Computed values

* LaTa₃O₉ (C2/m, monoclinic), F replacing O, 4i, frac. coords. 0.32 0 0.0, growth conditions minimizing the defect's E_form: r2SCAN with HSE06 band edges formation energy (charge +1, Fermi level at VBM) -3.63 eV, formation energy (charge 0, Fermi level at VBM) 0.16 eV